the zinc telluride ZnTe was studied in derived from HSE06 and from an estimate of the branch point (r²SCAN), where its shifted height of the branch point above the valence-band top equals 1.024 eV.